crystal, space group, method, result
CsCl-type IrAl, -, r²SCAN, conventional cell volume (Z = 1) 26.80 Å³
GaAsO3, R3m, GGA-PBEsol, conventional cell volume (hexagonal axes) 186.2 Å³; number of formula units Z 3